First-principles data

r²SCAN+U+rVV10 run on RbTiBr3 in P-1 finished: mean field temperature = 486 K, Curie Weiss temperature = -417 K, magnon bandwidth = 213 meV, fastest magnon speed = 59 km/s, slowest magnon speed = 3.9 km/s
DFT (r2SCAN) run on W7N in I4/m finished: net moment = 0.0 μB/atom